Computed values

Formula & Symmetry & Functional & Result \\
\hline
BeGe$_{4}$Te$_{5}$ & P3m1 & r²SCAN+rVV10 & unit cell volume (Z = 1) 266.3 Å³; volume per atom 26.63 Å³ \\
VMo$_{3}$Ta$_{2}$C$_{3}$ & P3m1 & PET-OMAD-S (machine-learned potential) & unit cell volume (9 atoms) 111.9 Å³; volume per atom 12.44 Å³ \\
C$_{3}$Si$_{5}$ & C2/c & GFN1-xTB (tight binding) & unit cell volume 437.5 Å³; number of atoms in the cell 32; volume per atom 13.67 Å³ \\
Pb$_{2}$VO$_{8}$Se$_{2}$Cl & P2$_{1}$ & PBE+U & unit cell volume (28 atoms) 469.8 Å³ \\
Ni$_{4}$Co$_{3}$Fe & Immm & EAM (force field) & unit cell volume 177.1 Å³; number of formula units Z 2; volume per atom 11.07 Å³ \\
Ga$_{2}$Cu$_{2}$Zr & I4/mmm & r2SCAN & unit cell volume (Z = 2) 153.7 Å³ \\
IrFeSi$_{8}$ & Cmmm & HSE12s & unit cell volume 295.3 Å³; number of formula units Z 2; volume per atom 14.77 Å³ \\
A-type Sc$_{2}$O$_{3}$ & - & rigid-ion Morse (force field) & unit cell volume 58.74 Å³; number of formula units Z 1; volume per atom 11.75 Å³ \\